{"formula": "WMo3Se4Te4", "sg": "Cm, No. 8", "case": "sheet, thickness 1 layer", "xc": "r²SCAN+D3(BJ)", "cleavage energy Ecl [J m⁻²]": 0.48}
{"formula": "RhTeBr", "sg": "C2/m", "case": "sheet, 3 layers", "xc": "r²SCAN+D3(BJ)-ATM", "cleavage energy Ecl [J m⁻²]": 0.27}